First-principles data

orthorhombic CsCoPuSe₃ (space group Cmcm) / r2SCAN+rVV10 / calculated fundamental gap including spin–orbit effects 0.00 eV
trigonal GaSF (space group P3m1) / r2SCAN+D3(BJ) / calculated Eg (direct) 3.906 eV
RbW3Cl9 (space group P-3), (10-10) surface, ending in 2 Cl over Cl, from the bulk band edges / r2SCAN+U / E_vac − E_VBM 6.54 eV
TmAgSn (space group P63mc) / HSE / intrinsic Seebeck coefficient along the a axis at 300 K -11 μV K⁻¹ / intrinsic Seebeck coefficient along the a axis at 600 K -22 μV K⁻¹ / intrinsic Seebeck coefficient along the a axis at 900 K -29 μV K⁻¹ / undoped c-axis Seebeck coefficient at 300 K -10 μV K⁻¹ / undoped c-axis Seebeck coefficient at 600 K -18 μV K⁻¹ / undoped c-axis Seebeck coefficient at 900 K -23 μV K⁻¹
tetragonal ScCoAl₅ (space group P4/mmm), at 600 K / r²SCAN / 50% thermal conductivity accumulation frequency 113 1/cm / 90% thermal conductivity accumulation frequency 250 1/cm
scheelite CsRuO₄ / r²SCAN / mean Ru spin magnetic moment including the spin polarization it induces 1 μ_B
SnSe2 (space group R-3m), sheet, 2 layers / r2SCAN+D3(BJ) / E_vac − E_CBM 5.43 eV; vs experiment: SnSe2 (P-3m1): surface electron affinity 5.18 eV (n-type)
triclinic Ag₄In₄Se₅S₃ (space group P1), -1% biaxial strain in the (001) plane / PET-OMat-S (machine-learned potential) / strain energy 1.130 meV atom⁻¹ / average of the two in-plane principal stresses (tension taken as positive) -0.641 GPa